Au6La(010) surface (C2/c), 7.8 Å thick layer
functional: r²SCAN
work function: 4.05 eV

SnNi2Pr2(101) surface (Immm), top layer half a layer of Sn, then Pr
functional: r²SCAN
work function: 3.35 eV

PtRh3(100) surface (I4/mmm), 7.6 Å thick layer
functional: r²SCAN
work function: 5.27 eV

AgCu2Sn4 (R-3m), (10-11) surface, 11.2 Å film
functional: r²SCAN
work function: 4.32 eV

Nb9Ta(110) surface (P4/mmm), 4.6 Å thick layer
functional: HSE12s
work function: 4.49 eV

Ca2Au3As (Cmce), (001) surface
functional: r²SCAN
work function: 2.07 eV

AgNi2Si(110) surface (P4/mmm), 3.9 Å thick layer
functional: HSE
work function: 4.49 eV

InIrZrMg(110) surface (F-43m), 9.3 Å thick layer
functional: GGA-PBEsol
work function: 3.90 eV